First-principles data

Li7Sr2CuN4 (space group Imm2) by r2SCAN -> conduction-band density-of-states effective mass 0.86 m₀, NC (300 K) 2e+19 cm^-3, energy separation between the two lowest conduction bands 0.33 eV, hole effective mass 1.6 m₀, valence band DOS mass 3.1 m₀, valence band effective density of states Nv at 300 K 1.4e+20 cm^-3
SrHg2F8 (space group I422) by r2SCAN -> conduction-band density-of-states effective mass 37 m₀, NC (300 K) 5.7e+21 cm^-3, CB1–CB2 separation within the CBM spin channel 0.00 eV, valence band DOS mass 27 m₀, valence band effective density of states Nv at 300 K 3.6e+21 cm^-3, spacing between the uppermost valence band and the next one of like spin 0.00 eV
Rb2AgLuI6 (space group Fm-3m) by r²SCAN+rVV10 -> conduction-band density-of-states effective mass 0.26 m₀, NC (300 K) 3.3e+18 cm^-3, energy separation between the two lowest conduction bands 0.88 eV, hole effective mass 0.68 m₀, valence band DOS mass 5.2 m₀, valence band effective density of states Nv at 300 K 3e+20 cm^-3
Li3Mn2FeO6 (lithium manganese iron oxide) (space group #12) by r²SCAN+U -> conduction-band density-of-states effective mass 3.0 m₀, NC (300 K) 1.3e+20 cm^-3, CB1–CB2 separation within the CBM spin channel 0.04 eV, hole effective mass 2.0 m₀, valence band DOS mass 3.1 m₀, valence band effective density of states Nv at 300 K 1.3e+20 cm^-3